BSi2VW4 (I4/mcm, #140) by r2SCAN meta-GGA => E_f -0.31 eV atom⁻¹
PaO2 (Fm-3m) by r2SCAN meta-GGA => E_f -3.83 eV atom⁻¹
C2MoTaW (R3m, #160) by r2SCAN+SOC (remark: doubtful: it includes the strain energy of another functional's geometry) => E_f -0.16 eV atom⁻¹
PbFCl-type calcium hydride bromide by r2SCAN+rVV10 => E_f -1.55 eV atom⁻¹
F5FeNi (C2/m, #12) by r2SCAN meta-GGA => E_f -2.40 eV atom⁻¹
wurtzite GeSi (P63mc) by HSE06 hybrid DFT => E_f 0.03 eV atom⁻¹
BrCl5CrMn2 (Pmn21, #31) by r2SCAN+U => E_f -1.44 eV atom⁻¹
NaBiTi2O6 (R-3) by r2SCAN+rVV10 => E_f -2.66 eV atom⁻¹
CsCu4S3 (P4/mmm, #123) by DFT (PBE) => E_f -0.41 eV atom⁻¹
BiMgI2 (R-3m) by r2SCAN+rVV10 => E_f -0.88 eV atom⁻¹
Li9Cr3N8 (Pmm2) by r2SCAN meta-GGA => E_f -0.73 eV atom⁻¹
C3CdHfN6 (P-6c2, #188) by r2SCAN meta-GGA => E_f -0.36 eV atom⁻¹
AcCsGeTe4 (P21, #4) by r2SCAN+rVV10 => E_f -1.08 eV atom⁻¹
Al2CoRu (P4/mmm, #123), 1/1 superlattice by PET-OMat-S (machine-learned potential) => E_f -0.61 eV atom⁻¹
RhTi3 (Fm-3m, #225) by DFT (PBE) => E_f -0.37 eV atom⁻¹
AlInN3Sc (P3m1, #156) by MACE-MPA-0 (machine-learned potential) => E_f -0.91 eV atom⁻¹
COsTc2 (P-6m2, #187) by r2SCAN meta-GGA => E_f -0.07 eV atom⁻¹
AsIrLi (Pnma, #62), spin-paired calculation by r2SCAN meta-GGA => E_f -0.57 eV atom⁻¹
ReTa4Te2W (P4mm, #99) by r2SCAN+rVV10 => E_f -0.21 eV atom⁻¹
AlCrO3 (R-3) by r2SCAN+U => E_f -2.87 eV atom⁻¹
AsLi2Na (P63mc, #186) by r2SCAN+rVV10 => E_f -0.69 eV atom⁻¹
Ba2NaO (Cmme, #67) by r2SCAN meta-GGA => E_f -1.43 eV atom⁻¹
B4Co6Ni3U6 (P6/mmm, #191) by r2SCAN meta-GGA => E_f -0.22 eV atom⁻¹
B2Co4LaSi2 (P-4, #81) by DFT (PBE) => E_f -0.39 eV atom⁻¹
Fr6PtS2 (P-3m1) by r2SCAN+rVV10 => E_f -0.79 eV atom⁻¹
F2I4W (C2/m, #12) by r2SCAN+rVV10 => E_f -1.00 eV atom⁻¹
BrClCs2F2 (P4/mmm, #123) by r2SCAN meta-GGA => E_f -2.00 eV atom⁻¹
bromellite (beryllium monoxide) by DFT (PBEsol) => E_f -2.83 eV atom⁻¹ [observed: formation enthalpy = -609.6 kJ/mol, or -3.159 eV/atom (wurtzite, 298 K)]
AgWO3(OH)·H2O (P21, #4) by r2SCAN meta-GGA => E_f -1.41 eV atom⁻¹
Au2K4O (I4/mmm, #139) by r2SCAN+rVV10 => E_f -0.62 eV atom⁻¹
delafossite copper scandium oxide (R-3m, #166) by r2SCAN meta-GGA => E_f -2.62 eV atom⁻¹
NiSiSe (P213) by DFT (PBE) => E_f -0.29 eV atom⁻¹